tetragonal Sc2TiAgN (scandium titanium silver nitride) (P4/mmm, No. 123)
functional: r2SCAN
bulk elastic modulus: 126 GPa

cubic ordered ZnSe0.25S0.75 (P-43m, No. 215)
functional: r2SCAN
bulk elastic modulus: 75 GPa

Y2PaTc2 (C2/c)
functional: PBEsol
bulk elastic modulus: 99 GPa

monoclinic LiGe3SbTe5 (Cm, No. 8)
functional: r2SCAN
bulk elastic modulus: 29 GPa

monoclinic Ag2Al2TeS3 (C2, No. 5)
functional: r2SCAN
bulk elastic modulus: 60 GPa

orthorhombic W2Ru2CuNi3 intermetallic (Fmmm, No. 69)
functional: HSE06
bulk elastic modulus: 278 GPa

Mg4In3 (Immm)
functional: r2SCAN
bulk elastic modulus: 46 GPa

orthorhombic La2Co5PtAl4 intermetallic (Cmmm, No. 65)
functional: PET-OMat-S (machine-learned potential)
bulk elastic modulus: 121 GPa